First-principles data

Calculations on In3AuTi12 (P4/mmm, #123) with DFT-r2SCAN yield a ρλ along the worst axis of 52.5 ×10⁻¹⁶ Ω m² and a degree of transport spin polarisation of 38 %.
Calculations on SnRh2La2 (Immm, #71) with DFT-r2SCAN yield a ρλ along the worst axis of 21.4 ×10⁻¹⁶ Ω m².
Calculations on Fr3Ru2O8 (R-3m) with DFT-r2SCAN yield a ρλ along the worst axis of 149 ×10⁻¹⁶ Ω m² and a degree of transport spin polarisation of 100 %.
Calculations on Zn3PdHf2 (P6/mmm, #191) with DFT-r2SCAN yield a ρλ along the worst axis of 20.9 ×10⁻¹⁶ Ω m².
With DFT-r2SCAN, we obtain for La2AuGa7 (P4mm) a ρλ along the worst axis of 41.3 ×10⁻¹⁶ Ω m².
Calculations on ordered Ba2.5Sr0.5Ga2 (C2/m, #12) with DFT-r2SCAN yield a ρλ along the worst axis of 133 ×10⁻¹⁶ Ω m² and a degree of transport spin polarisation of 13 %.
With DFT-r2SCAN, we obtain for Pd5AlTe (P4/mmm) a ρλ along the worst axis of 20.3 ×10⁻¹⁶ Ω m².
Calculations on Ga13Au2 (P-1, #2) with DFT-r2SCAN yield a ρλ along the worst axis of 16.9 ×10⁻¹⁶ Ω m².